First-principles data

DFT (PBEsol) run on cubic rubidium manganese iodide Rb2MnI6(111) slab (Fm-3m), slab thickness = 12.8 Å finished: magnetic moment = 0.33 μB per atom